DFT results

V3AsO9 (Cc, No. 9) by r2SCAN + spin-orbit coupling => valence-band spin splitting 0.00 meV, conduction-electron spin splitting 0.00 meV
Cs2ThI2Br4 (I4/mmm, No. 139) by r2SCAN + spin-orbit coupling => valence-band spin splitting 0.00 meV, α (VB spin splitting) 0.00 eV Å, conduction-electron spin splitting 0.00 meV, spin-splitting parameter α of the conduction band 0.00 eV Å
calcium magnesium silicide (CaMgSi) (P4/nmm, No. 129) by r2SCAN + spin-orbit coupling => valence-band spin splitting 0.00 meV, α (VB spin splitting) 0.00 eV Å, conduction-electron spin splitting 0.00 meV, spin-splitting parameter α of the conduction band 0.00 eV Å
CaSn2O4 (Imma, No. 74) by r2SCAN + spin-orbit coupling => valence-band spin splitting 0.00 meV, α (VB spin splitting) 0.00 eV Å, conduction-electron spin splitting 0.00 meV, spin-splitting parameter α of the conduction band 0.00 eV Å
AgC3N2H6S (P-1, No. 2) by r2SCAN + spin-orbit coupling => valence-band spin splitting 0.00 meV, α (VB spin splitting) 0.00 eV Å, conduction-electron spin splitting 0.00 meV, spin-splitting parameter α of the conduction band 0.00 eV Å
SnSbO4 (Cmmm, No. 65) by r2SCAN + spin-orbit coupling => valence-band spin splitting 0.00 meV, α (VB spin splitting) 0.00 eV Å, conduction-electron spin splitting 0.00 meV, spin-splitting parameter α of the conduction band 0.00 eV Å
Tl5NpO6 (C2/m) by r2SCAN + spin-orbit coupling => valence-band spin splitting 0.00 meV, α (VB spin splitting) 0.00 eV Å, conduction-electron spin splitting 0.00 meV, spin-splitting parameter α of the conduction band 0.00 eV Å
alpha-lithium aluminum hydride by r2SCAN + spin-orbit coupling => valence-band spin splitting 0.00 meV, α (VB spin splitting) 0.00 eV Å, conduction-electron spin splitting 0.00 meV, spin-splitting parameter α of the conduction band 0.00 eV Å